DFT results

bixbyite In<sub>2</sub>O<sub>3</sub> [#206] by r2SCAN+rVV10 => total magnetic moment 0.00 μB/formula unit
K8 N18 O18 Sc9 Zr18 [#8] by r²SCAN => total magnetic moment 0.00 μB/formula unit
Co3 Fe2 [#139] by PBEsol => total magnetic moment 10.56 μB/formula unit
Pt3 S6 Te2 Ti1 [#156] by r2SCAN+rVV10 => total magnetic moment 0.46 μB/formula unit